First-principles data

tetragonal Y5GeBi4 in I4/m by r2SCAN+rVV10 => interband imaginary permittivity ε″ at 3 eV 11, interband imaginary permittivity ε″ at 5 eV 9.1
YMg6Ni6 in Immm by r2SCAN meta-GGA => interband imaginary permittivity ε″ at 3 eV 14, interband imaginary permittivity ε″ at 5 eV 4.1
YIr2Si4 in Pnma by r2SCAN meta-GGA => interband imaginary permittivity ε″ at 0.5 eV 36, interband imaginary permittivity ε″ at 0.75 eV 24, interband imaginary permittivity ε″ at 1 eV 17, interband imaginary permittivity ε″ at 1.25 eV 15, interband imaginary permittivity ε″ at 1.5 eV 12, interband imaginary permittivity ε″ at 2 eV 13
Nb6VRu5 in Cmmm by r2SCAN meta-GGA => interband imaginary permittivity ε″ at 0.5 eV 104, interband imaginary permittivity ε″ at 0.75 eV 66, interband imaginary permittivity ε″ at 1 eV 48, interband imaginary permittivity ε″ at 1.25 eV 42, interband imaginary permittivity ε″ at 1.5 eV 39, interband imaginary permittivity ε″ at 2 eV 36
tetragonal intermetallic BaY2In3 in P4/mmm by r2SCAN meta-GGA => interband imaginary permittivity ε″ at 3 eV 11, interband imaginary permittivity ε″ at 5 eV 5.5
tetragonal intermetallic Hf3Pd in P4/mmm by r2SCAN meta-GGA => interband imaginary permittivity ε″ at 3 eV 11, interband imaginary permittivity ε″ at 5 eV 11
tetragonal intermetallic CaSc4Ni5 in P4/mmm by r2SCAN meta-GGA => interband imaginary permittivity ε″ at 0.5 eV 82, interband imaginary permittivity ε″ at 0.75 eV 33, interband imaginary permittivity ε″ at 1 eV 20, interband imaginary permittivity ε″ at 1.25 eV 12, interband imaginary permittivity ε″ at 1.5 eV 8.7, interband imaginary permittivity ε″ at 2 eV 7.0
trigonal Rb3NaPb2F9 (rubidium sodium lead fluoride) in P-3m1 by r2SCAN meta-GGA => interband imaginary permittivity ε″ at 3 eV 0.08, interband imaginary permittivity ε″ at 5 eV 0.54
cubic intermetallic Cu2PtGa in F-43m by r2SCAN meta-GGA => interband imaginary permittivity ε″ at 3 eV 5.2, interband imaginary permittivity ε″ at 5 eV 6.9
orthorhombic BaAg2AsTe4 in I222 by r2SCAN+rVV10 => interband imaginary permittivity ε″ at 0.5 eV 2.4, interband imaginary permittivity ε″ at 0.75 eV 2.7, interband imaginary permittivity ε″ at 1 eV 5.5, interband imaginary permittivity ε″ at 1.25 eV 6.0, interband imaginary permittivity ε″ at 1.5 eV 11, interband imaginary permittivity ε″ at 2 eV 11
Nb6MoCo in I4/mmm by r2SCAN meta-GGA => interband imaginary permittivity ε″ at 3 eV 19, interband imaginary permittivity ε″ at 5 eV 16
monoclinic Hf2IrGe (hafnium iridium germanide) in P21/m by r2SCAN meta-GGA => interband imaginary permittivity ε″ at 3 eV 13, interband imaginary permittivity ε″ at 5 eV 12
cubic intermetallic UPuNiPt in F-43m by r2SCAN meta-GGA => interband imaginary permittivity ε″ at 0.5 eV 64, interband imaginary permittivity ε″ at 0.75 eV 61, interband imaginary permittivity ε″ at 1 eV 45, interband imaginary permittivity ε″ at 1.25 eV 50, interband imaginary permittivity ε″ at 1.5 eV 42, interband imaginary permittivity ε″ at 2 eV 33
cubic intermetallic VCoNiAl in F-43m by r2SCAN meta-GGA => interband imaginary permittivity ε″ at 0.5 eV 8.1, interband imaginary permittivity ε″ at 0.75 eV 11, interband imaginary permittivity ε″ at 1 eV 12, interband imaginary permittivity ε″ at 1.25 eV 15, interband imaginary permittivity ε″ at 1.5 eV 16, interband imaginary permittivity ε″ at 2 eV 27
MnCoGa2 in P4/mmm by r2SCAN meta-GGA => interband imaginary permittivity ε″ at 0.5 eV 32, interband imaginary permittivity ε″ at 0.75 eV 28, interband imaginary permittivity ε″ at 1 eV 20, interband imaginary permittivity ε″ at 1.25 eV 16, interband imaginary permittivity ε″ at 1.5 eV 15, interband imaginary permittivity ε″ at 2 eV 15
tetragonal Ti2CrPtN (titanium chromium platinum nitride) in P4/mmm by r2SCAN meta-GGA => interband imaginary permittivity ε″ at 3 eV 17, interband imaginary permittivity ε″ at 5 eV 10
ScPt2ZnGa2 in P-3m1 by r2SCAN meta-GGA => interband imaginary permittivity ε″ at 3 eV 11, interband imaginary permittivity ε″ at 5 eV 8.3
tetragonal intermetallic Rh4CuAl5 in P4/mmm by r2SCAN meta-GGA => interband imaginary permittivity ε″ at 3 eV 10, interband imaginary permittivity ε″ at 5 eV 6.3
PrOs4B4 in P42/n by r2SCAN meta-GGA => interband imaginary permittivity ε″ at 0.5 eV 15, interband imaginary permittivity ε″ at 0.75 eV 16, interband imaginary permittivity ε″ at 1 eV 17, interband imaginary permittivity ε″ at 1.25 eV 22, interband imaginary permittivity ε″ at 1.5 eV 21, interband imaginary permittivity ε″ at 2 eV 19
orthorhombic Ca3Al2Ge3 (calcium aluminum germanide) in Cmcm by r2SCAN meta-GGA => interband imaginary permittivity ε″ at 0.5 eV 29, interband imaginary permittivity ε″ at 0.75 eV 18, interband imaginary permittivity ε″ at 1 eV 21, interband imaginary permittivity ε″ at 1.25 eV 20, interband imaginary permittivity ε″ at 1.5 eV 15, interband imaginary permittivity ε″ at 2 eV 16
orthorhombic intermetallic SrAgAl in Pnma by r2SCAN meta-GGA => interband imaginary permittivity ε″ at 0.5 eV 39, interband imaginary permittivity ε″ at 0.75 eV 43, interband imaginary permittivity ε″ at 1 eV 44, interband imaginary permittivity ε″ at 1.25 eV 34, interband imaginary permittivity ε″ at 1.5 eV 29, interband imaginary permittivity ε″ at 2 eV 18
Ca2NiSn3 in Fmmm by r2SCAN meta-GGA => interband imaginary permittivity ε″ at 0.5 eV 39, interband imaginary permittivity ε″ at 0.75 eV 25, interband imaginary permittivity ε″ at 1 eV 11, interband imaginary permittivity ε″ at 1.25 eV 13, interband imaginary permittivity ε″ at 1.5 eV 15, interband imaginary permittivity ε″ at 2 eV 16
monoclinic intermetallic W2RhPt2 in C2/m by r2SCAN meta-GGA => interband imaginary permittivity ε″ at 3 eV 23, interband imaginary permittivity ε″ at 5 eV 11
cubic intermetallic HoIn in Pm-3m by r2SCAN meta-GGA => interband imaginary permittivity ε″ at 0.5 eV 7.3, interband imaginary permittivity ε″ at 0.75 eV 15, interband imaginary permittivity ε″ at 1 eV 33, interband imaginary permittivity ε″ at 1.25 eV 45, interband imaginary permittivity ε″ at 1.5 eV 36, interband imaginary permittivity ε″ at 2 eV 26
monoclinic intermetallic Cu4Zn5Al in C2/m by r2SCAN meta-GGA => interband imaginary permittivity ε″ at 0.5 eV 102, interband imaginary permittivity ε″ at 0.75 eV 68, interband imaginary permittivity ε″ at 1 eV 39, interband imaginary permittivity ε″ at 1.25 eV 29, interband imaginary permittivity ε″ at 1.5 eV 24, interband imaginary permittivity ε″ at 2 eV 14
La3Pd4P4 in Immm by r2SCAN meta-GGA => interband imaginary permittivity ε″ at 0.5 eV 29, interband imaginary permittivity ε″ at 0.75 eV 28, interband imaginary permittivity ε″ at 1 eV 25, interband imaginary permittivity ε″ at 1.25 eV 19, interband imaginary permittivity ε″ at 1.5 eV 13, interband imaginary permittivity ε″ at 2 eV 14
monoclinic Y4Ir2InGe4 (yttrium iridium indium germanide) in C2/m by r2SCAN meta-GGA => interband imaginary permittivity ε″ at 0.5 eV 40, interband imaginary permittivity ε″ at 0.75 eV 24, interband imaginary permittivity ε″ at 1 eV 17, interband imaginary permittivity ε″ at 1.25 eV 26, interband imaginary permittivity ε″ at 1.5 eV 24, interband imaginary permittivity ε″ at 2 eV 19
tetragonal strontium diazenide in I4/mmm by r2SCAN meta-GGA => interband imaginary permittivity ε″ at 0.5 eV 0.00, interband imaginary permittivity ε″ at 0.75 eV 2.4, interband imaginary permittivity ε″ at 1 eV 8.4, interband imaginary permittivity ε″ at 1.25 eV 13, interband imaginary permittivity ε″ at 1.5 eV 28, interband imaginary permittivity ε″ at 2 eV 9.1
Ta2NbMo in P4/mmm by r2SCAN meta-GGA => interband imaginary permittivity ε″ at 3 eV 20, interband imaginary permittivity ε″ at 5 eV 20
Zr3Ir2Cu in Cmmm by r2SCAN meta-GGA => interband imaginary permittivity ε″ at 3 eV 8.7, interband imaginary permittivity ε″ at 5 eV 14
monoclinic Y4AsPS2 in P2/m by r2SCAN meta-GGA => interband imaginary permittivity ε″ at 3 eV 5.4, interband imaginary permittivity ε″ at 5 eV 7.3
cubic Ba6Ag16N (barium silver nitride) in Im-3m by r2SCAN meta-GGA => interband imaginary permittivity ε″ at 3 eV 5.4, interband imaginary permittivity ε″ at 5 eV 5.5